Calculated properties

* FrPu2F8 (C2/m): r2SCAN+U site moments (Pu) 4.02 μB
* Ce(OH)2Cl (P21/m): r2SCAN+U site moments (Ce) 0.95 μB
* Na3NpV2S6 (C2/m): r2SCAN site moments (Np) 3.12 μB, site moments (V) 2.03 μB
* YFe2GeSi (I4mm): r2SCAN site moments (Fe) 2.67 μB, site moments (Ge) -0.05 μB, site moments (Si) -0.06 μB
* CsLiRuCl6 (P312): r2SCAN+rVV10 site moments (Ru) 1.33 μB, site moments (Cl) 0.05 μB
* LiNiNp2S5 (Cmc21): r2SCAN site moments (Ni) -1.21 μB
* Sc2Fe5C4 (Fmmm): r2SCAN site moments (Sc) -0.17 μB
* NaRa3PdO6 (R-3c): r2SCAN site moments (Pd) 0.26 μB, site moments (O) 0.11 μB